Simulation summary

We ran r2SCAN+rVV10 on SnAg3Cl7 [Cm] and found that its formation energy is -0.87 eV/atom. We ran DFT (r2SCAN) on AgCs3 [Cmcm] and found that its density is 2.45 g/cm³, its energy above competing phases is 36 meV/atom, its cohesive energy is 1.19 eV/atom and its states at Fermi level is 0.67 per eV per atom. When ErNi2P2 [I4/mmm] is calculated with DFT (r2SCAN), the colour CIELAB (L*) is 72, the colour CIELAB (a*) is 3, the colour CIELAB (b*) is 0.00 and the colour CIELAB (C*) is 3. We ran DFT (LDA) on quadruple perovskite Cu3V4YO12 (remark: doubtful: it includes the strain energy of another functional's geometry) and found that its formation energy is -2.43 eV/atom. When the (10-10) surface of Ca2VIr3 [P63/mmc] (9.5 Å film) is calculated with vdW-DF-cx (remark: doubtful: it includes the strain energy of another functional's geometry), the surface energy is 2.07 J/m2. When MoZnTeO6 [P21212] is calculated with r2SCAN+rVV10 and r2SCAN, the elastic constant (C11) is 178 GPa, the elastic constant (C12) is 83.6 GPa, the elastic constant (C13) is 36.3 GPa, the elastic constant (C22) is 156 GPa, the elastic constant (C23) is 19.8 GPa and the elastic constant (C33) is 87.6 GPa. We ran SCAN on RaMnSeO6 [P312] (at 6 GPa) and found that its largest spin moment on one atom is 2.647 μB. When Mo3Co [Immm] (uniaxially strained by +1% along [001]) is calculated with DFT (r2SCAN), the volume is 14.7 Å³/atom. When the (Sr_Hf + Al_Hf) complex in hafnium(IV) oxide [Pca21] is calculated with hybrid DFT (HSE06) (remark: the host may rearrange around Al_Hf–Sr_Hf(-1)), the metastable transition level above valence band (-1/-2) is 2.12 eV and the metastable transition level below conduction band (-1/-2) is 3.96 eV. We ran DFT (r2SCAN) on Zn8SeTe7 [P3m1] (-3% biaxial strain in the (10-10) plane, other dimensions held) and found that its energy relative to the unstrained cell is 20.44 meV/atom and its mean in-plane stress, positive in tension is -4.183 GPa. When AlLa3 [Pm-3m] is calculated with DFT (r2SCAN), the shear modulus is 19.0 GPa, the Young's modulus is 49.1 GPa, the Poisson ratio is 0.29, the density is 5.95 g/cm³, the hydrostatic bulk modulus is 39.4 GPa and the universal anisotropy index is 0.38. When it is measured, the density is 5.576 g/cm³ (cubic, X-ray density). We ran DFT (r2SCAN) on ordered Mg0.125Zn0.875O [Cm] and found that its volume is 11.8 Å³/atom. We ran r2SCAN+rVV10 on InGdBa2S5 [Cmc21] and found that its volume is 26.7 Å³/atom. When kesterite copper zinc tin sulphide is calculated with DFT (r2SCAN), the elastic constant (C11) is 102 GPa, the elastic constant (C12) is 63.9 GPa, the elastic constant (C13) is 64.4 GPa, the elastic constant (C33) is 104 GPa, the elastic constant (C44) is 45.3 GPa and the elastic constant (C66) is 44.7 GPa. When Mn6La4O19 [I23] is calculated with r2SCAN+U, the electrons per atom (filled shells, La 5d) is 1.1, the band centre from the Fermi level (filled shells, La 5d) is -2.57 eV, the electrons per atom (filled shells, La 4f) is 0.2, the band centre from the Fermi level (filled shells, La 4f) is -1.67 eV, the electrons per atom (filled shells, Mn 3d) is 4.8 and the band centre from the Fermi level (filled shells, Mn 3d) is -3.82 eV. We ran DFT-PBEsol on RuTlCsCl6 [F-43m] and found that its density of states within about 0.2 eV of the Fermi level is 0.679 states/eV per atom, its spin polarisation near the Fermi level is -99.96 % and its largest spin moment on one atom is 1.349 μB. We ran DFT-PBEsol on Na_Mg in TiMg6O8 [Fm-3m] (substitution level 1/24) and found that its net spin moment of the cell is 0.921 μB and its largest spin moment on one atom is 0.065 μB. We ran r2SCAN+rVV10 on C2H6NO4RbS2 [P21/c] and found that its calculated least direct gap is 6.06 eV. We ran r2SCAN+rVV10 on Fm-3m NiSi2(111) on R-3m Sb2Te3(0001) and found that its shortest distance across is 2.84 Å and its interface dipole is 0.18 eV. We ran r2SCAN+rVV10 on In5AuSe8 [C2] and found that its electron mass (at 8° from [101]) is 0.093 m_e, its electron mass (at 8° from [10−1]) is 0.11 m_e and its electron mass (along b) is 0.16 m_e. When MgZn2O3 [Cc] (at 300 K) is calculated with DFT (r2SCAN), the frequency below which heat is carried in 100 nm grains (50%) is 88 cm-1 and the frequency below which heat is carried in 100 nm grains (90%) is 176 cm-1. We ran DFT (r2SCAN) on AlHg2AgTe4(101) [I-42m] (remark: perhaps lowered by a distortion) and found that its surface energy is 0.22 J/m2. When Cs2PbCrCl6 [I4/m] is calculated with r2SCAN+U+rVV10, the volume is 30.1 Å³/atom. We ran DFT-PBEsol on neutral N_i in InZn4Ba2Ge3 [P-4m2] (30-atom host supercell, chemical potentials taken from the elemental phases) and found that its formation energy is 0.83 eV.